DFT results

RbCl3 in R-3m, no. 166, fixed KCl3 cell
functional: DFT-PBEsol
remark: doubtful
mean distance between the rubidium site and the 6 closest atoms: 3.158 Å

Rb2OsRuF12 in C2, no. 5
functional: DFT-PBEsol
mean distance between the rubidium site and the 6 closest atoms: 2.784 Å